DFT results

Compound	Space group	Method	Interband ε2 (0.5 eV)	Interband ε2 (0.75 eV)	Interband ε2 (1 eV)	Interband ε2 (1.25 eV)	Interband ε2 (1.5 eV)	Interband ε2 (2 eV)
BiAs$_{3}$	#166	r2SCAN+rVV10	48	35	26	27	27	21